Calculated properties

DFT-r2SCAN run on AsSc2Se in P4/mmm, No. 123 finished: 298.15 K entropy = 124.08 J/(mol K)
DFT-PBEsol run on IrRh in P-6m2 finished: 298.15 K entropy = 68.56 J/(mol K)
DFT-r2SCAN run on CaSnSe2 in R-3m finished: 298.15 K entropy = 169.88 J/(mol K)
DFT-r2SCAN run on scandium monosulphide (ScS) in P63/mmc, No. 194 finished: 298.15 K entropy = 50.08 J/(mol K)
PET-OMAD-S (machine-learned potential) run on NiAs-type BaO in P63/mmc, started as P63/mmc finished: 298.15 K entropy = 68.50 J/(mol K); vs measured: BaO (Fm-3m): standard entropy 72 J/(mol K) (298.15 K)
PET-OMAD-S (machine-learned potential) run on CuPt-ordered AsIn2Sb in R3m, No. 160 finished: 298.15 K entropy = 166.76 J/(mol K)
DFT-r2SCAN run on digallium pentatelluride (Ga2Te5) in I4/m, No. 87 finished: 298.15 K entropy = 307.30 J/(mol K)
DFT-r2SCAN run on Ca2STe in R-3m, No. 166 finished: 298.15 K entropy = 136.52 J/(mol K)